Computed values

Compound & Symmetry & Theory & TO phonon at Γ [cm⁻¹] & lab value \\
\hline
rock-salt KBr & Fm-3m & PET-OMAD, harmonic, on a structure that the potential relaxed and DFT didn't & 110 & zone-centre TO phonon = 113 cm⁻¹ (infrared reflectivity oscillator fit) \\